α-MoO3, V_O defect, Wyckoff position 4c at (0.23, 0.25, 0.03)
functional: DD-RSH-CAM
remark: further charges may be stable
transition level ε(2+/+) measured from the VBM: 2.57 eV
transition level ε(2+/+) measured down from the CBM: 2.10 eV
transition level ε(+/0) measured from the VBM: 3.58 eV
transition level ε(+/0) measured down from the CBM: 1.09 eV

RuTe2 in Pa-3, F_Te defect
functional: r²SCAN with HSE06 band edges
transition level ε(+/0) measured from the VBM: 0.73 eV
transition level ε(+/0) measured down from the CBM: 0.01 eV

CaF2 in Fm-3m, Y_Ca–O_F center
functional: PBE0
transition level ε(+/0) measured from the VBM: 3.56 eV

tellurantimony (Sb2Te3), Sb_i defect
functional: HSE06 hybrid DFT
transition level ε(3+/−) measured from the VBM: 0.25 eV
transition level ε(3+/−) measured down from the CBM: 0.19 eV

anatase (TiO2), Y_Ti–Al_Ti center
functional: HSE06 hybrid DFT
transition level ε(0/2−) measured from the VBM: 1.26 eV
transition level ε(0/2−) measured down from the CBM: 2.38 eV

ordered Mg0.25Cd0.75Te in Amm2, V_Cd defect, crystallographic site 2a located at 0, 0, 0.5
functional: HSE06 hybrid DFT
remark: further charges may be stable
transition level ε(2+/0) measured from the VBM: 0.36 eV
transition level ε(2+/0) measured down from the CBM: 1.55 eV
transition level ε(0/2−) measured from the VBM: 0.71 eV
transition level ε(0/2−) measured down from the CBM: 1.20 eV

MgSeO4 in Pnma, interstitial Mg
functional: r²SCAN with HSE06 band edges
remark: further charges may be stable
transition level ε(2+/+) measured from the VBM: 3.11 eV
transition level ε(2+/+) measured down from the CBM: 2.51 eV
transition level ε(+/0) measured from the VBM: 3.60 eV
transition level ε(+/0) measured down from the CBM: 2.03 eV

Zn2GeSiN4 in I-4, Ni on Zn's site, site 2c at 0 0.5 0.25
functional: HSE06 hybrid DFT
transition level ε(+/0) measured from the VBM: 0.55 eV
transition level ε(+/0) measured down from the CBM: 3.46 eV
transition level ε(0/−) measured from the VBM: 3.31 eV
transition level ε(0/−) measured down from the CBM: 0.70 eV

Ta2O3(TeO3)2 in P2_1/c, V_O defect, Wyck. 4e, frac. coords [0.28, 0.07, 0.91]
functional: HSE06 hybrid DFT
remark: further charges may be stable
transition level ε(2+/0) measured from the VBM: 2.86 eV
transition level ε(2+/0) measured down from the CBM: 1.82 eV

CsNbB2O6 in Pmn2_1, Ba_Cs defect
functional: r²SCAN with HSE06 band edges
remark: further charges may be stable
transition level ε(+/0) measured from the VBM: 3.93 eV

orthorhombic BeSiN2 in Pna21, N on Si's site
functional: r²SCAN with HSE06 band edges
transition level ε(2−/3−) measured from the VBM: 4.93 eV
transition level ε(2−/3−) measured down from the CBM: 1.57 eV

breyite (CaSiO3), V_Si defect, 2i site at (0.27, 0.77, 0.98)
functional: HSE06 hybrid DFT
remark: further charges may be stable
transition level ε(2−/4−) measured from the VBM: 4.34 eV
transition level ε(2−/4−) measured down from the CBM: 2.27 eV